Q: What does r²SCAN with HSE06 band edges give for Cu vacancy in Cu2MgSiSe4 in Pmn21?
A: The transition level above valence band (0/-1) is 0.11 eV and the transition level below conduction band (0/-1) is 1.99 eV.

Q: What does DFT (r2SCAN) give for CuInSiS₄ in #82 ((001) biaxial strain, ε = +0.5%)?
A: The volume is 22 Å³ per atom.

Task: estimate the DFT (r2SCAN) result for MgScTi in #156 (in the MgScZr lattice).
Answer: resistivity times mean free path, ρλ (in the basal plane) 17.80 10⁻¹⁶ Ω m² and resistivity times mean free path, ρλ (along c) 70.46 10⁻¹⁶ Ω m²

Task: estimate the r²SCAN+U result for the (010) face of BaMnP₂O₇ in #2 (2 O termination above Mn).
Answer: outer atoms move out from slab middle (O) -0.09 Å

Task: estimate the DFT (r2SCAN) result for CaAg₃Ga₂ in #65 ((001) biaxial strain, ε = -1%).
Answer: density of states within about 0.2 eV of the Fermi level 0.317 states/eV per atom, energy relative to the unstrained cell 1.686 meV/atom and mean in-plane stress, positive in tension -1.435 GPa

Task: estimate the r²SCAN+rVV10 result for Au2SeS in Cm (at 600 K).
Answer: median speed (heat carriers along the best direction) 1.5 km/s and median lifetime (heat carriers along the best direction) 11 ps

Task: estimate the DFT-PBEsol result for CdMg4Se3Te2 in Cm.
Answer: mean electron mass 0.16 electron masses

Task: estimate the r²SCAN+rVV10 with HSE06 band edges result for C substituting for P in ZB InP (at the allowed chemical potentials that minimize its formation energy).
Answer: formation energy with Fermi level in mid gap 2.41 eV

Task: estimate the DFT (r2SCAN) result for CuNiAsS2 in Cmc21.
Answer: states at the Fermi level per eV per atom of its element (Cu 3d) 0.31, states at the Fermi level per eV per atom of its element (Ni 3d) 0.58, states at the Fermi level per eV per atom of its element (As 4s) 0.083, states at the Fermi level per eV per atom of its element (As 4p) 0.16 and states at the Fermi level per eV per atom of its element (S 3p) 0.38

Q: What does DFT-PBEsol give for the (101) surface of Nb3B2 in P4/mbm (7.2 Å film)?
A: The density of states within about 0.2 eV of the Fermi level is 0.572 states/eV per atom.

Task: estimate the DFT-PBEsol result for the (110) face of Si₂C in #141 (t_film = 6.9 Å).
Answer: work function 5.1 eV

Q: What does DFT (r2SCAN) give for Li₃Ga(BO₃)₂ in #2 (temperature: 300 K)?
A: The lattice thermal conductivity is 5.2 W/(m K), the isotopically pure lattice thermal conductivity is 5.2 W/(m K), the lattice thermal conductivity in 100 nm grains is 3.6 W/(m K), the lattice thermal diffusivity is 1.9 mm²/s, the isochoric heat capacity is 2.68 MJ/(m³ K) and the heat capacity weighted anharmonic linewidth percent of frequency is 2.5.

Task: estimate the DFT (r2SCAN) result for Eu6NbO12 in R-3.
Answer: net moment 1.8 μB per atom

Task: estimate the r²SCAN with HSE06 band edges result for a H interstitial in CaH₂P₂O₇ in #15 (at the allowed chemical potentials that minimize its formation energy).
Answer: formation energy with Fermi level in mid gap 1.36 eV

Task: estimate the DFT (r2SCAN) result for YBi₂WO₈ in #65.
Answer: nearest neighbours (W–O) 1.90 Å, nearest neighbours (Bi–O) 2.19 Å and nearest neighbours (Y–O) 2.24 Å

Q: What does DFT (r2SCAN) give for Sr₂Bi₂O₂Se₃ in #12?
A: The rms displacement at 298 K (O, a) is 0.117 Å, the rms displacement at 298 K (O, b) is 0.101 Å, the rms displacement at 298 K (O, c) is 0.116 Å, the rms displacement at 298 K (Se, a) is 0.122 Å, the rms displacement at 298 K (Se, b) is 0.106 Å and the rms displacement at 298 K (Se, c) is 0.156 Å.

Q: What does DFT (r2SCAN) give for ErSF in #129?
A: The bulk modulus is 122 GPa.

Task: estimate the r²SCAN + spin-orbit coupling result for electrons in the conduction band of spinel CdAl₂S₄.
Answer: Seebeck coefficient at 300 K (doping 1e+18 per cm³) -475 μV/K, Seebeck coefficient at 300 K (doping 1e+19 per cm³) -284 μV/K, Seebeck coefficient at 300 K (doping 1e+20 per cm³) -124 μV/K and Seebeck coefficient at 300 K (doping 1e+21 per cm³) -36 μV/K

Task: estimate the r²SCAN+rVV10 result for C₁₀H₁₀Cl₂N₂ in #2.
Answer: elastic constant (C44) 3.0 GPa, elastic constant (C55) 5.5 GPa, elastic constant (C66) 8.9 GPa, elastic constant (C14) -2.2 GPa, elastic constant (C15) -3.7 GPa and elastic constant (C16) 0.1 GPa

Task: estimate the DFT-PBEsol result for PbGeO₄ in #119.
Answer: volume 13 Å³ per atom

Task: estimate the DFT (r2SCAN) result for double perovskite NaNd₂IrO₆.
Answer: elastic constant (C11) 179 GPa, elastic constant (C12) 102 GPa, elastic constant (C13) 83.1 GPa, elastic constant (C22) 197 GPa, elastic constant (C23) 89.8 GPa and elastic constant (C33) 209 GPa

Task: estimate the optB88-vdW result for YPd in Cmcm (on the lattice of YCu).
Answer: density of states within about 0.2 eV of the Fermi level 0.663 states/eV per atom and mean Fermi velocity 4.887 10⁵ m/s

Task: estimate the DFT (r2SCAN) result for VFe₂Rh₃ in #65.
Answer: plasma frequency 4.06 eV, rms Fermi velocity 3.47 ×10⁵ m/s, resistivity times mean free path 12.1 ×10⁻¹⁶ Ω m², lowest plasma frequency 3.68 eV, highest plasma frequency 4.72 eV and resistivity times mean free path along best axis 9.08 ×10⁻¹⁶ Ω m²

Task: estimate the DFT (r2SCAN) result for La₆MgCo₃ in #36.
Answer: states at the Fermi level per eV per atom of its element (La 5d) 0.74, states at the Fermi level per eV per atom of its element (La 4f) 0.074 and states at the Fermi level per eV per atom of its element (Co 3d) 0.49

Q: What does DFT (r2SCAN) give for Sc₆Ge₂BiSe₃ in #12?
A: The colour CIELAB (L*) is 70, the colour CIELAB (a*) is 2, the colour CIELAB (b*) is 1 and the colour CIELAB (C*) is 3.

Q: What does DFT (r2SCAN) give for BaRhIrCu in #160?
A: The plasma frequency is 4.00 eV, the rms Fermi velocity is 4.73 ×10⁵ m/s, the resistivity times mean free path is 17.6 ×10⁻¹⁶ Ω m², the lowest plasma frequency is 1.49 eV, the highest plasma frequency is 4.78 eV and the resistivity times mean free path along best axis is 12.2 ×10⁻¹⁶ Ω m².

Q: What does r²SCAN+rVV10 give for Na₃Nd₂YTe₆ in #12?
A: The energy of formation is -1.6 eV per atom.

Q: What does DFT (r2SCAN) give for HfMn6Ga6 in Imm2?
A: The bulk modulus is 93 GPa.

Q: What does HISS give for Sr₂YLaIr in #123?
A: The volume is 39 Å³ per atom.

Q: What does r²SCAN+rVV10 give for melt-quenched amorphous Ge₃₃Si₃₄Se₃₃ (at.%) (remark: a learned potential made the glass)?
A: The density is 3.98 g/cm³.

Q: What does HISS give for V7Re in I4/mmm?
A: The density of states within about 0.2 eV of the Fermi level is 0.964 states/eV per atom.

Q: What does DFT-PBEsol give for MnFe2 in Fmmm (-0.8% biaxial strain in the (001) plane)?
A: The lattice constant a is 2.738 Å, the lattice constant b is 3.882 Å, the lattice constant c is 11.97 Å, the density is 8.701 g/cm³, the mean distance to the nearest neighbour is 2.375 Å and the shortest distance from Mn to its first shell of neighbours is 2.375 Å.